the study of a defect in HSE06 (with r²SCAN's lattice and size correction) predicts that a sulfur dopant on a carbon site in zinc blende carborundum has a depth of the defect donor level from the conduction band edge (HSE06 hybrid functional) of 0.00 eV and a HSE06 trap depth of the deepest defect level, relative to the nearest band edge of 0.31 eV. the study of a defect in HSE06 (with r²SCAN's lattice and size correction) gives interstitial Cu in scheelite-type ScVO4 [I41/a] a depth of the defect donor level from the conduction band edge (HSE06 hybrid functional) of 1.35 eV and a HSE06 trap depth of the deepest defect level, relative to the nearest band edge of 1.88 eV. the study of a defect in HSE06 (with r²SCAN's lattice and size correction) gives a hafnium dopant on an aluminum site in dysprosium orthoaluminate perovskite (remark: 4f levels left out) a depth of the defect donor level from the conduction band edge (HSE06 hybrid functional) of 1.35 eV, a defect acceptor ionization energy E_A − E_V calculated with HSE06 of 6.33 eV and a HSE06 trap depth of the deepest defect level, relative to the nearest band edge of 1.35 eV. the study of a defect in HSE06 (with r²SCAN's lattice and size correction) gives O vacancy in KBaSnNbO6 [F-43m] a depth of the defect donor level from the conduction band edge (HSE06 hybrid functional) of 2.13 eV, a defect acceptor ionization energy E_A − E_V calculated with HSE06 of 4.07 eV and a ΔE between deepest V_anion level and nearest band edge (HSE06) of 2.13 eV. a hydrogen-like model (on r²SCAN's band mass) predicts that a sulfur dopant on a phosphorus site in BeSiAsP [Cc] (remark: a hydrogen-like estimate) has a depth of the defect donor level from the conduction band edge (HSE06 hybrid functional) of 0.04 eV and a HSE06 trap depth of the deepest defect level, relative to the nearest band edge of 0.04 eV. the study of a defect in HSE06 (with r²SCAN+rVV10's lattice and size correction) predicts that Sb on C's site in rhombohedral C60 polymer (C) [R-3m] has a depth of the defect donor level from the conduction band edge (HSE06 hybrid functional) of 1.28 eV and a HSE06 trap depth of the deepest defect level, relative to the nearest band edge of 0.07 eV.